PdTa<sub>4</sub> (I4/m) by PBEsol+DMFT → electronic specific-heat coefficient γ 11.230 mJ/(mol K²)
non-crystalline aluminum tantalum hafnium lanthanum oxide (Al<sub>0.31</sub>Ta<sub>0.26</sub>Hf<sub>0.23</sub>La<sub>0.2</sub>O<sub>1.875</sub>) by r2SCAN+rVV10 (remark: a learned potential made the glass) → S<sub>vib</sub> at T = 300 K 2.36 k_B per atom, zero-point energy (ZPE) 72.4 meV/atom
HoRbS<sub>2</sub> (R-3m) by r2SCAN+rVV10 → heat capacity at constant volume (50 K) 33.6 J/(mol K), heat capacity at constant volume (100 K) 64.4 J/(mol K), heat capacity at constant volume (200 K) 87.6 J/(mol K), heat capacity at constant volume (298 K) 94.0 J/(mol K), heat capacity at constant volume (600 K) 98.4 J/(mol K), heat capacity at constant volume (1000 K) 99.2 J/(mol K)
IrPd<sub>5</sub>Se<sub>12</sub> (C2/m) by r2SCAN+rVV10 → hull distance 23 meV/atom, cohesive energy (E<sub>coh</sub>) 3.77 eV atom⁻¹, density of states at the Fermi level 0.22 per eV per atom, bare Sommerfeld coefficient 9.4 mJ/(mol K²), mass density 7.39 g/cm³, formation energy with SOC -0.315 eV atom⁻¹
N<sub>6</sub>Sc<sub>5</sub>Ti (C2/m) by r2SCAN → hull distance 0.0 meV/atom, cohesive energy (E<sub>coh</sub>) 6.61 eV atom⁻¹, density of states at the Fermi level 0.14 per eV per atom, bare Sommerfeld coefficient 4.1 mJ/(mol K²), mass density 4.50 g/cm³
Li4Mn3VS8 (R-3m) by r2SCAN → hull distance 19 meV/atom, cohesive energy (E<sub>coh</sub>) 3.97 eV atom⁻¹, density of states at the Fermi level 0.37 per eV per atom, bare Sommerfeld coefficient 13.9 mJ/(mol K²), mass density 3.20 g/cm³
RhCu4Al5 (P4/m) by PBEsol+DMFT → electronic specific-heat coefficient γ 4.77 mJ/(mol K²)
As<sub>2</sub>CoLaNi (I-4m2) by PBEsol+DMFT → electronic specific-heat coefficient γ 17.420 mJ/(mol K²)
Au<sub>5</sub>La<sub>5</sub>Rh<sub>2</sub> (C2/m) by r2SCAN → hull distance 23 meV/atom, cohesive energy (E<sub>coh</sub>) 4.81 eV atom⁻¹, density of states at the Fermi level 0.58 per eV per atom, bare Sommerfeld coefficient 16.3 mJ/(mol K²), mass density 10.29 g/cm³, formation energy with SOC -0.853 eV atom⁻¹
AlCo<sub>4</sub>Nb (Pmma), 2 + 2 superlattice by PBEsol+DMFT → electronic specific-heat coefficient γ 42.510 mJ/(mol K²)
Al<sub>2</sub>Hf<sub>3</sub> (P4<sub>2</sub>/mnm) by r2SCAN → vibrational entropy S<sub>vib</sub> at T = 50 K 22.5 J/(mol K), vibrational entropy S<sub>vib</sub> at T = 100 K 63.5 J/(mol K), vibrational entropy S<sub>vib</sub> at T = 200 K 127.5 J/(mol K), vibrational entropy S<sub>vib</sub> at T = 298 K 171.5 J/(mol K), vibrational entropy S<sub>vib</sub> at T = 600 K 255.0 J/(mol K), vibrational entropy S<sub>vib</sub> at T = 1000 K 318.0 J/(mol K)
Al<sub>12</sub>Re (Im-3) by r2SCAN → hull distance 0.0 meV/atom, cohesive energy (E<sub>coh</sub>) 4.03 eV atom⁻¹, density of states at the Fermi level 0.19 per eV per atom, bare Sommerfeld coefficient 5.9 mJ/(mol K²), mass density 4.04 g/cm³, formation energy with SOC -0.131 eV atom⁻¹; vs observed: density 3.97 g/cm³ (X-ray)